yttrium niobium carbide Y$_{2}$Nb$_{2}$C$_{3}$ in #12 / DFT-r2SCAN / density of states at the Fermi energy 0.42 per eV per atom
Cu$_{4}$Mn$_{3}$FeIn$_{8}$O$_{20}$ in #187 / r2SCAN+U / energy lowering from the most stable collinear to a spiral spin structure 11.2 meV per magnetic atom / spin-spiral period 10 Å / angle away from parallel or antiparallel alignment for the spiral's nearest rotating spins 60 deg / spin-spiral rotation angle per unit length 358 ° per nm
LiAgBa$_{2}$Te$_{2}$F$_{2}$ in #115 / DD-r2SCANH / computed energy gap 3.53 eV
CaLa$_{4}$Pb$_{2}$GeBi in #12 / DFT-r2SCAN / volume 32.9 A^3/atom
Cu(111) on top of C40-structured NbSi$_{2}$(0001) / r2SCAN+rVV10 / work of separation 3.51 J m⁻² / work of adhesion (capped at twice the metal surface energy) 3.51 J m⁻² / contact angle θ 26 deg / separation between the metal and substrate slabs 2.08 Å
Ba3ZrTi2O9 in Pmm2, +1% biaxial strain in the (010) plane / DFT-r2SCAN / lattice parameter a 4.118 Å / b-axis length 12.02 Å / lattice constant c 4.200 Å / density 5.931 g/cm³ / ⟨d$_{NN}$⟩ 2.127 Å / minimum first-shell distance around O 1.820 Å
BaZnTiSe4 in P4/nbm / r2SCAN+rVV10 shifted to the HSE06 gap / n$_{o}$(589 nm) 2.53 / index of refraction for c-polarized light (589 nm) 2.65
BaPTe$_{3}$ in #14 / DFT-HSE06 / computed energy gap 1.79 eV
PoBiBr in #156, +1% uniaxial strain along [11-20] / r2SCAN+D3(BJ) / onset of the high-absorption region (α ≥ 10/μm) 1.879 eV / power reflection coefficient at 589 nm 41.80 % / 589 nm refractive index 4.515 / k at 589 nm 0.782 / 193 nm refractive index 0.664 / k at 193 nm 1.248
intermetallic VRu$_{2}$Zn in #225 / DFT-r2SCAN / interband part of Im ε(ω) at a photon energy of 3 eV 29 / interband part of Im ε(ω) at a photon energy of 5 eV 8.5
delta-Y$_{2}$S$_{3}$, at 300 K / DFT-r2SCAN / lattice thermal conductivity κ$_{L}$ 3.0 W/m·K / κ$_{lat}$ without phonon-isotope scattering 3.0 W/m·K / lattice thermal conductivity of a polycrystal with 100 nm grains 2.0 W/m·K / lattice thermal diffusivity α$_{L}$ 1.9 mm²/s / volumetric heat capacity at constant volume 1.59 MJ/(m³ K) / anharmonic linewidth/frequency (heat-capacity-weighted, %) 1.8
intermetallic Au$_{4}$In in #12 / DFT-r2SCAN / DOS at the Fermi level (SOC included) 0.29 per eV per atom